Simulation summary

Q: What does PET-OMat-S (machine-learned potential) give for tetragonal CaRuC in P4/nmm?
A: The unit cell volume is 114.6 Å³, the number of formula units Z is 2 and the volume per atom is 19.10 Å³.

Task: estimate the PBE result for PbLiOF in P4/nmm.
Answer: unit cell volume (8 atoms) 107.2 Å³

Q: What does LDA give for orthorhombic CaPb$_5$SnGeO$_2$ in Amm2?
A: The unit cell volume (Z = 2) is 463.0 Å³.

Task: estimate the r2SCAN result for monoclinic RhPt$_2$Ga$_8$ in C2/m.
Answer: unit cell volume (22 atoms) 359.9 Å³

Q: What does r²SCAN+rVV10 give for orthorhombic Sc$_3$InSe$_6$ in Pna2$_1$?
A: The unit cell volume is 984.0 Å³ and the number of formula units Z is 4.

Task: estimate the r2SCAN result for Mg2Pt2Ru3IrO16 in Imm2.
Answer: unit cell volume (Z = 2) 510.2 Å³

Q: What does LDA give for monoclinic Hg$_3$PClI$_2$ in Pm?
A: The unit cell volume (7 atoms) is 199.7 Å³.

Q: What does HISS give for orthorhombic PtAu$_2$Hg in Cmm2?
A: The unit cell volume (Z = 2) is 140.4 Å³.

Q: What does MS2 give for omega-Zr?
A: The unit cell volume (3 atoms) is 68.39 Å³.

Q: What does r²SCAN+rVV10 give for SrIn2GeN4 in I-42m?
A: The unit cell volume (16 atoms) is 232.2 Å³.

Task: estimate the r2SCAN result for hexagonal Ag$_8$Cr$_3$O$_{12}$I$_2$ in P6$_3$/m.
Answer: unit cell volume 784.0 Å³ and number of formula units Z 2

Task: estimate the r²SCAN+U result for rhombohedral FeAsF$_6$ in R3.
Answer: unit cell volume (hexagonal axes, Z = 3) 324.0 Å³ and volume per atom 13.50 Å³

Q: What does PBEsol give for AgZnH2 in P4/mmm?
A: The unit cell volume is 43.74 Å³ and the number of formula units Z is 1.

Task: estimate the SG4 result for Cd4ZnSe2Te3 in R3m.
Answer: unit cell volume (hexagonal axes) 916.3 Å³ and number of formula units Z 3

Task: estimate the PBEsol result for monoclinic BiGaTe$_3$ in C2/m.
Answer: unit cell volume 592.7 Å³ and number of atoms in the cell 20

Q: What does r2SCAN give for tetragonal Cs$_2$RbCa$_2$F$_7$ in I4/mmm?
A: The unit cell volume is 474.7 Å³ and the number of formula units Z is 2.

Q: What does r2SCAN give for KAcZn2H8 in P-3?
A: The unit cell volume (12 atoms) is 180.4 Å³.

Q: What does r²SCAN+rVV10 give for orthorhombic BaYCuTe$_3$ in Cmcm?
A: The unit cell volume (24 atoms) is 740.6 Å³.

Q: What does rev-vdW-DF2 give for Se in I4/mmm (remark: doubtful)?
A: The unit cell volume (4 atoms) is 101.8 Å³.

Task: estimate the r²SCAN+D3(BJ) result for monoclinic As$_3$S$_2$ in C2/m (remark: doubtful: the cells may differ in a second way, such as a distortion that only some of them made, so their differences needn't come from the stated change).
Answer: unit cell volume (Z = 2) 203.1 Å³

Task: estimate the MACE-MPA-0 (machine-learned potential) result for monoclinic CdPbO$_2$ in P2$_1$/m (remark: doubtful: it relaxed to a cell whose proportions differ from the given one's by over 8%).
Answer: unit cell volume 164.8 Å³, number of atoms in the cell 8 and volume per atom 20.60 Å³

Task: estimate the PBEsol result for monoclinic AgAsO$_3$ in C2/m.
Answer: unit cell volume 243.8 Å³ and number of atoms in the cell 20

Q: What does r²SCAN+rVV10 give for hexagonal Re$_2$Os in P6$_3$/mmc?
A: The unit cell volume (Z = 2) is 86.22 Å³ and the volume per atom is 14.37 Å³.

Task: estimate the r2SCAN result for orthorhombic Cs$_2$Na$_2$NiPdSe$_4$ in Pmm2.
Answer: unit cell volume (10 atoms) 287.4 Å³